Calculated properties

r²SCAN predicts that LaPd<sub>2</sub>Ag<sub>3</sub> (P6/mmm, #191) has an electrons per atom (filled shells, La 5d) of 1.9, a band centre from the Fermi level (filled shells, La 5d) of -2.74 eV, an electrons per atom (filled shells, La 4f) of 0.2, a band centre from the Fermi level (filled shells, La 4f) of -2.34 eV, an electrons per atom (filled shells, Pd 4d) of 9.4 and a band centre from the Fermi level (filled shells, Pd 4d) of -2.71 eV. r²SCAN gives Sc<sub>6</sub>RhSb<sub>2</sub> (P-62m, #189) a plasma frequency of 2.03 eV, a rms Fermi velocity of 2.58 ×10⁵ m/s, a resistivity times mean free path of 32.5 ×10⁻¹⁶ Ω m², a lowest plasma frequency of 1.43 eV, a highest plasma frequency of 2.86 eV and a resistivity times mean free path along best axis of 16.8 ×10⁻¹⁶ Ω m². r2SCAN and r2SCAN+rVV10 predicts that AlSiTe3 (P-31m) has an electronic permittivity of 9.50, an ionic permittivity of 3.79, a refractive index of 3.08, a birefringence of 0.819, a reflectance below the gap of 0.260 and an electronic polarisability of 25.7 Å³ per formula unit. r²SCAN gives LaRhC<sub>2</sub> (Amm2, #38) a unscreened plasma energy of free electrons of 1.56 eV, a least unscreened plasma energy over polarisations of 1.35 eV, a lowest plasmon of 13.50 eV, a sunlight absorbed by an opaque piece of 58 %, a daylight through a 10 nm film of 27 % and a width of hyperbolic range of 0.00 eV.